First-principles data

Within r2SCAN+rVV10, MgCa2BaSe4 (Cmcm) is found to have a field gradient Vzz (Ba) of -2.92 ×10²¹ V/m², a field gradient's asymmetry (Ba) of 0.68, a quadrupole coupling size (Ba) of 16.7 MHz, a highest NQR line (Ba) of 8.95 MHz, a field gradient Vzz (Ca) of 1.07 ×10²¹ V/m² and a field gradient's asymmetry (Ca) of 0.21.

The (001) surface of InGa2S4 (P1) was studied in r2SCAN+rVV10 (remark: may be polar), where its surface energy equals 0.6 J/m².

Pt9Ca3SiB2 (P-3m1) was studied in r2SCAN, where its field gradient Vzz (Si) equals -4.35 ×10²¹ V/m², its field gradient's asymmetry (Si) equals 0.00, its field gradient Vzz (B) equals -0.26 ×10²¹ V/m², its field gradient's asymmetry (B) equals 0.00, its quadrupole coupling size (B) equals 0.260 MHz and its highest NQR line (B) equals 0.130 MHz.

Mo3S4 (R-3) (at 600 K) was studied in r2SCAN, where its median free path (heat carriers) equals 22 nm, its median speed (heat carriers) equals 2.6 km/s and its median lifetime (heat carriers) equals 7.4 ps.